Simulation summary

r²SCAN+rVV10 predicts that TaOCl2 (space group No. 10) has a cell volume V of 174.0 Å³ and a number of formula units Z of 2.

MACE-MPA-0+D3(BJ) (machine-learned potential) gives LiInSi2O6 (space group No. 21) a cell volume V (Z = 2) of 290.4 Å³.

r²SCAN gives perovskite HgTiO3 (space group No. 167) a cell volume V (hexagonal axes) of 342.6 Å³ and a number of atoms in the cell of 30.

AM05 gives Pt2TlS3 (space group No. 164) a cell volume V (Z = 2) of 260.5 Å³ and a volume per atom of 21.71 Å³.

GGA-PBEsol predicts that H2CdSiO4 (space group No. 6) has a cell volume V (8 atoms) of 65.34 Å³.

HSE06+D3 predicts that Au3Ga(NO2)4(NO3)16 (space group No. 2) has a cell volume V of 1046 Å³ and a number of formula units Z of 1.

HSE predicts that NiGe (space group No. 129) has a cell volume V (4 atoms) of 51.39 Å³ and a volume per atom of 12.85 Å³.

r²SCANh gives Fe6AlMoP8Se8 (space group No. 1) a cell volume V (24 atoms) of 380.9 Å³ and a volume per atom of 15.87 Å³.

PET-OMat-S (machine-learned potential) predicts that CaMg2Sb2 (space group P-3m1) has a cell volume V (Z = 1) of 144.4 Å³.

r²SCAN predicts that Ag2HgGeSe4 (space group No. 121) has a cell volume V of 425.6 Å³ and a number of atoms in the cell of 16.

PET-MAD-S 1.6 (machine-learned potential) gives GaInAsSb (space group No. 160) a cell volume V (hexagonal axes) of 343.7 Å³ and a number of formula units Z of 3.

r²SCAN predicts that Ti3P-type Ta3Ge has a cell volume V (Z = 8) of 551.7 Å³ and a volume per atom of 17.24 Å³.

r²SCAN+U predicts that K3ZnNi2F9 (space group No. 164) has a cell volume V (Z = 1) of 195.4 Å³.

r²SCAN gives LaMn4Sb12 (space group No. 204) a cell volume V (34 atoms) of 876.5 Å³.

HSE predicts that BaGeN2 (space group Pbca) has a cell volume V of 1003 Å³, a number of atoms in the cell of 64 and a volume per atom of 15.67 Å³.

r²SCAN gives La2NiZnO6 (space group No. 148) a cell volume V (hexagonal axes, Z = 3) of 345.8 Å³.

GGA-PBEsol predicts that ScAg2 (space group No. 139) has a cell volume V (Z = 2) of 108.0 Å³ and a volume per atom of 18.00 Å³.

r²SCAN gives MgZn4Se2Te3 (space group No. 160) a cell volume V (hexagonal axes, 30 atoms) of 813.3 Å³.

r²SCAN+rVV10 predicts that Sn3TeSe2 (space group Pnma) has a cell volume V of 695.8 Å³ and a number of formula units Z of 4.

MACE-MPA-0 (machine-learned potential) predicts that Zr2Ti2PbP (space group No. 107) has a cell volume V (12 atoms) of 229.0 Å³.

PET-OMAD-S+D3(BJ) (machine-learned potential) gives Li2PBiO6 (space group No. 146) a cell volume V (hexagonal axes) of 295.9 Å³ and a number of formula units Z of 3.

MACE-MPA-0 (machine-learned potential) gives IrCoSi2 (space group No. 4) a cell volume V of 96.91 Å³ and a number of atoms in the cell of 8.

r²SCAN predicts that CuFeBr2I2 (space group No. 1) has a cell volume V (Z = 1) of 201.9 Å³.

r²SCAN predicts that Li2MgNbO2F3 (space group No. 44) has a cell volume V (36 atoms) of 354.2 Å³.

PET-MAD-S 1.6+D3(BJ) (machine-learned potential) predicts that BaSe2Te (space group No. 9) (remark: doubtful: it relaxed to a cell whose proportions differ from the given one's by over 8%) has a cell volume V of 584.1 Å³, a number of atoms in the cell of 16 and a volume per atom of 36.51 Å³.

MACE-MPA-0 (machine-learned potential) gives HfZrMoN3 (space group No. 44) a cell volume V (Z = 2) of 144.3 Å³.

r²SCAN predicts that Ge2Sn (space group No. 119) has a cell volume V (Z = 4) of 321.3 Å³.

GGA-PBEsol predicts that Mg2In5Bi (space group No. 55) has a cell volume V of 398.3 Å³ and a number of atoms in the cell of 16.

GGA-PBEsol gives K5BiO5 (space group No. 12) a cell volume V (Z = 2) of 413.2 Å³ and a volume per atom of 18.78 Å³.

BLYP predicts that MgRhZn (space group No. 189) has a cell volume V (9 atoms) of 154.0 Å³ and a volume per atom of 17.11 Å³.

MACE-MPA-0 (machine-learned potential) predicts that IrSn2 (space group No. 225) has a cell volume V (12 atoms) of 261.8 Å³.

vdW-DF2 predicts that NaCl-type SrO has a cell volume V of 146.1 Å³, a number of formula units Z of 4 and a volume per atom of 18.26 Å³.